Calculations on TaVO5 (P4/n) with r2SCAN shifted to the HSE06 gap yield a n_o(589 nm) of 2.32 and a refractive index for 589 nm light polarised parallel to the c-axis of 2.24. Calculations on α-CaH2 with r2SCAN shifted to the HSE06 gap yield an index of refraction along a at a wavelength of 589 nm of 2.01, a RI at 589 nm (along b) of 1.99 and a refractive index for 589 nm light polarised parallel to the c-axis of 2.04.